Calculated properties

We ran DFT (PBE) on Mg₇Si₄O₁₄(OH)₂ (C2) and found that its shear modulus (isotropic average) is 82.7 GPa, its Young's modulus (isotropic average) is 204 GPa and its isotropic transverse contraction ratio is 0.235.